Calculated properties

## YbAgGa2 (Pnma), (210) surface
r2SCAN results
remark: on (210), nearest to Ag and Ga
r2SCAN H2* dissociation barrier: 0.56 eV
r²SCAN barrier height Eb for dissociative chemisorption of gaseous H2: 0.38 eV
adsorption energy ΔE_ads of H2 dissociated into neighboring fragments, calculated with r2SCAN: -0.45 eV
transition-state (TS) energy for H2 splitting at the r2SCAN level: 0.38 eV